We ran DFT (LDA) on LiNa3O2 (Pn-3m, No. 224) and found that its volume of the unit cell is 146.5 Å³ and its number of atoms in the cell is 12. We ran hybrid DFT (HSE06) on BrCl5Cs2 (R-3m, No. 166) and found that its volume of the unit cell (hexagonal axes) is 834.2 Å³, its number of formula units Z is 3 and its volume per atom is 34.76 Å³. We ran DFT (r2SCAN) on CuGaMg2S4 (I-4, No. 82) and found that its volume of the unit cell (Z = 2) is 328.3 Å³. We ran DFT-PBEsol on L12 CdPt3 and found that its volume of the unit cell (Z = 1) is 63.09 Å³.